Simulation summary

DFT (r2SCAN) gives MgCd2In2As2Se2S (space group Imm2) a calculated VBM–CBM gap of 0.7 eV. DFT (r2SCAN) predicts that Ca7Mg6Si14 (space group P6/mmm) has a bulk modulus B of 55 GPa. TASK gives RbNaGe2H6 (space group Pm) a mh* (harmonic average over directions) of 1.183 mₑ. When SnSe (Pnma) is measured, the transverse speed of sound is 1250 m/s (ultrasonic pulse echo) and the Debye temperature is 142 K (300 K, from elastic constants, derived from sound speeds along b, ultrasonic pulse-echo). When SnSe (α, Pnma) is measured, the longitudinal speed of sound is 2717 m/s. r2SCAN+rVV10 gives rock-salt SnSe (space group Fm-3m) a Pugh ratio (K/G) of 1.70, a longitudinal wave speed cL of 4.04 km/s, a transverse sound velocity of 2.32 km/s, a vm of 2.57 km/s, a θD of 256 K and a minimum lattice thermal conductivity of 0.54 W m-1 K-1. In experiments on Mn2SiSe4 (Pnma), the density is 4.66 g/cm³ (orthorhombic, X-ray density). DFT (r2SCAN) gives Mn2SiSe4 (space group Pnma) a formation energy relative to the convex hull of 7 meV per atom, a cohesive energy per atom of 3.79 eV/atom and a mass density of 4.69 g cm⁻³. hybrid DFT (HSE06) predicts that Ca2LaIn9 (space group I4/mmm) (I4/mmm order with 56% unlike pairs) (remark: doubtful: it includes the strain energy of another functional's geometry) has an energy per atom referenced to the P4/mmm atomic arrangement of 3.247 meV per atom. r2SCAN+U gives Ca3Mg2Fe(CO3)6 (space group P-1) a magnetic moment of 0.0 μB/atom. r2SCAN+rVV10 predicts that VSnAs2 (space group P21/m) has a max. atomic moment of 1.81 μB, a magnetic polarization J of 0.00 T, an absolute value of the spin polarization at EF of 0.00 % and an energy change from FM to the most stable non-FM ordering of -89 meV per magnetic atom.